{"compound": "ordered Y₂In₀.₅Al₀.₅", "space_group": "P6̄m2", "method": "r2SCAN", "volume [Å³ per atom]": 27.6}